DFT results

crystal  space group  case  functional  remark  result
C14 Co3Nb2Si  -  -  r²SCAN  -  bulk resistivity times mean free path along the axis where the product is largest 17.8 ×10⁻¹⁶ Ω m²
SnPbGe2Si8  P1  +1.2% biaxial strain in the (010) plane  GGA-PBEsol  without LO-TO splitting  maximum zone-center phonon frequency (no LO-TO splitting) 484 cm-1
YCuMnGe2  I-4m2  -  PET-OMat-S (machine-learned potential)  -  volume 17 Å³ per atom
YbPtC2O6  P-1, triclinic  -  r²SCAN  -  magnetic moment 0.0 μB/atom
C14H11ClN4O2S  P-1, triclinic  -  r2SCAN+rVV10 shifted to the HSE06 gap  -  refractive index n (λ → ∞) 1.88; optical dielectric constant 3.53; index of refraction n for 589 nm light 1.96; birefringence in the long-wavelength limit 0.172; birefringence (λ = 589 nm) 0.216; Abbe number 13
Fe8ZrSc3  R3m, rhombohedral  -  r2SCAN+SOC  -  spin magnetisation 0.90 T
Sr2CmRuO6  P2_1/c, monoclinic  -  r²SCAN  -  me* along b 0.46 m₀; electron effective mass along a direction 13° from [100] 0.52 m₀; me* at 13° from the ab-plane normal 0.68 m₀
ML h-BN contacted by Tl(10-10)  -  -  r2SCAN+rVV10  -  rigid work of separation 0.268 J m⁻²; sheet-to-surface distance 3.379 Å; contact work function 3.646 eV; vacuum level with the sheet relative to that without it -0.346 eV
PtSiAs  Pbca, orthorhombic  -  r²SCAN  -  formation energy -0.6 eV atom⁻¹
SrHfZrIr2  I-4m2  -  r²SCAN  -  shear modulus G 32.0 GPa; elastic modulus (E) 88.0 GPa; negative ratio of transverse to axial strain 0.38; density 10.8 g/cm^3; bulk modulus under hydrostatic loading 119 GPa; universal anisotropic index 0.62
ScPdCaO4  C2/c, monoclinic  -  r²SCAN  -  incompressibility 123 GPa
manganese aluminate spinel  -  -  r2SCAN+D3  D3 may have made this false  theoretical Eg 3.2 eV